DFT results

RhPtTe4 (#10); r2SCAN+rVV10; absorption of a small sphere in water (400 to 700 nm) 14 μm²/μm³; absorption of a small sphere in water (700 to 1350 nm) 4.2 μm²/μm³
SnY6P3S2 (#12); DFT-r2SCAN; absorption of a small sphere in water (400 to 700 nm) 13 μm²/μm³; absorption of a small sphere in water (700 to 1350 nm) 11 μm²/μm³
Nb2Si (#189); DFT-r2SCAN; absorption of a small sphere in water (400 to 700 nm) 11 μm²/μm³; absorption of a small sphere in water (700 to 1350 nm) 4.0 μm²/μm³
Zn3Au2La (#191); DFT-r2SCAN; absorption of a small sphere in water (400 to 700 nm) 26 μm²/μm³; absorption of a small sphere in water (700 to 1350 nm) 4.5 μm²/μm³
RhPd2Te6 (#162); r2SCAN+rVV10; absorption of a small sphere in water (400 to 700 nm) 15 μm²/μm³; absorption of a small sphere in water (700 to 1350 nm) 4.0 μm²/μm³
AuAgScCa (#216); DFT-r2SCAN; absorption of a small sphere in water (400 to 700 nm) 38 μm²/μm³; absorption of a small sphere in water (700 to 1350 nm) 8.0 μm²/μm³
GaV3Hf2 (#166); DFT-r2SCAN; absorption of a small sphere in water (400 to 700 nm) 14 μm²/μm³; absorption of a small sphere in water (700 to 1350 nm) 5.0 μm²/μm³
Ca3Ag2Al7 (R-3m); DFT-r2SCAN; absorption of a small sphere in water (400 to 700 nm) 15 μm²/μm³; absorption of a small sphere in water (700 to 1350 nm) 5.3 μm²/μm³
AuPd2Mg (#123); DFT-r2SCAN; absorption of a small sphere in water (400 to 700 nm) 18 μm²/μm³; absorption of a small sphere in water (700 to 1350 nm) 7.0 μm²/μm³
CuIn3 (Pnma); DFT-r2SCAN; absorption of a small sphere in water (400 to 700 nm) 5.0 μm²/μm³; absorption of a small sphere in water (700 to 1350 nm) 1.2 μm²/μm³
BaSrZn4 (Imm2); DFT-r2SCAN; absorption of a small sphere in water (400 to 700 nm) 19 μm²/μm³; absorption of a small sphere in water (700 to 1350 nm) 6.6 μm²/μm³
Bi3Pd3Sr2 (#71); r2SCAN+rVV10; absorption of a small sphere in water (400 to 700 nm) 20 μm²/μm³; absorption of a small sphere in water (700 to 1350 nm) 7.8 μm²/μm³
AgZr4Sc5 (#123); DFT-r2SCAN; absorption of a small sphere in water (400 to 700 nm) 19 μm²/μm³; absorption of a small sphere in water (700 to 1350 nm) 5.5 μm²/μm³
Ga3CoSc (#221); DFT-r2SCAN; absorption of a small sphere in water (400 to 700 nm) 11 μm²/μm³; absorption of a small sphere in water (700 to 1350 nm) 4.4 μm²/μm³
Ti6ZrSb6 (#191); DFT-r2SCAN; absorption of a small sphere in water (400 to 700 nm) 13 μm²/μm³; absorption of a small sphere in water (700 to 1350 nm) 5.1 μm²/μm³
Ni2Zr2Ge (#127); DFT-r2SCAN; absorption of a small sphere in water (400 to 700 nm) 11 μm²/μm³; absorption of a small sphere in water (700 to 1350 nm) 3.8 μm²/μm³
Ru2Y3Ge (#123); DFT-r2SCAN; absorption of a small sphere in water (400 to 700 nm) 17 μm²/μm³; absorption of a small sphere in water (700 to 1350 nm) 4.9 μm²/μm³
Sc2GeSe (#59); DFT-r2SCAN; absorption of a small sphere in water (400 to 700 nm) 15 μm²/μm³; absorption of a small sphere in water (700 to 1350 nm) 5.6 μm²/μm³
Al5Rh2Ba (#71); DFT-r2SCAN; absorption of a small sphere in water (400 to 700 nm) 27 μm²/μm³; absorption of a small sphere in water (700 to 1350 nm) 5.6 μm²/μm³
AuBaSe2 (#99); r2SCAN+rVV10; absorption of a small sphere in water (400 to 700 nm) 23 μm²/μm³; absorption of a small sphere in water (700 to 1350 nm) 9.1 μm²/μm³
Ga3AuLa (#119); DFT-r2SCAN; absorption of a small sphere in water (400 to 700 nm) 12 μm²/μm³; absorption of a small sphere in water (700 to 1350 nm) 4.6 μm²/μm³
La4Cu3In (Pmm2); DFT-r2SCAN; absorption of a small sphere in water (400 to 700 nm) 22 μm²/μm³; absorption of a small sphere in water (700 to 1350 nm) 5.2 μm²/μm³
Bi4Pt3PdSr2 (#115); r2SCAN+rVV10; absorption of a small sphere in water (400 to 700 nm) 21 μm²/μm³; absorption of a small sphere in water (700 to 1350 nm) 7.4 μm²/μm³
Mn2Co2Ni2InGa (P-4m2); DFT-r2SCAN; absorption of a small sphere in water (400 to 700 nm) 15 μm²/μm³; absorption of a small sphere in water (700 to 1350 nm) 7.9 μm²/μm³